We ran r²SCAN on the Mössbauer signal from 189Os nuclei in F2 Li1 O2 Os1 (space group P2₁/c) and found that its δ(Os) relative to the ¹⁸⁹Ir source is 0.10 mm/s. We ran optB86b-vdW on At1 O2 Sb1 (space group Cmcm) (remark: doubtful) and found that its density of electronic states g(E) within roughly 0.2 eV on either side of the Fermi level is 0.365 states/eV per atom. When Au4 Ga2 Sc3 Zn2 (space group P3̄m1) is calculated with r²SCAN, the L* (CIELAB colour) is 79, the a* (CIELAB colour) is -4, the CIE 1976 b* coordinate is 4 and the C* is 5. When a VPd₃/4H-SiC(0001) Schottky contact is calculated with r²SCAN, the interface energy is 0.93 J m⁻². When Ga1 Mn2 Zn1 (space group I4/mmm) is calculated with r²SCAN, the enthalpy of formation is -0.17 eV atom⁻¹. We ran r²SCAN+rVV10 with HSE06 band edges on rock-salt LiI(100) with a cubic Ir(100) overlayer (remark: this method failed a lab check: a barrier's change between two metals on one substrate) and found that its electron Schottky barrier is 2.20 eV and its hole Schottky barrier is 2.77 eV. We ran r²SCAN shifted to the HSE06 gap on LiZnRhF6 (space group P42nm) and found that its refractive index n (λ → ∞) is 1.62, its ion-clamped dielectric constant is 2.64, its index of refraction n for 589 nm light is 1.64, its Δn (long-wavelength limit) is 0.050, its double refraction for 589 nm light is 0.053 and its Abbe's number is 46. We ran r²SCAN on Ni3 Sb4 Zr3 (space group I4̄3d) and found that its B/G is 1.86, its v_l is 5.16 km s⁻¹, its S-wave velocity V_S is 2.89 km s⁻¹, its average sound velocity is 3.21 km s⁻¹, its Θ_D is 360 K and its amorphous limit of the lattice thermal conductivity is 0.86 W/(m·K). We ran r²SCAN+rVV10 shifted to the HSE06 gap on Cr1 Fe1 Rb2 Se4 (space group Fddd) and found that its calculated onset–gap separation (E_onset − E_gap) is 0.18 eV, its direct absorption onset at α = 10 μm⁻¹ is 2.57 eV and its maximum theoretical PV efficiency for a 0.5-micrometer-thick absorber (direct absorption only) is 22.4 %. When La1 Lu1 O8 V2 (space group I4̄m2) (+1% biaxial strain in the (001) plane, other dimensions held) is calculated with DD-r²SCANH, the calculated bandgap energy is 5.57 eV. We ran GGA-PBEsol on Fe2 Si1 Zn1 (space group P4/mmm) (remark: doubtful) and found that its elastic constant C33 is 268.5 GPa, its ν_VRH is 0.281 and its polycrystalline longitudinal elastic wave velocity v_l is 6.666 km s⁻¹. When Mg4In3 (space group Immm) is calculated with r²SCAN, the resistivity × MFP, worst axis is 11.1 ×10⁻¹⁶ Ω m².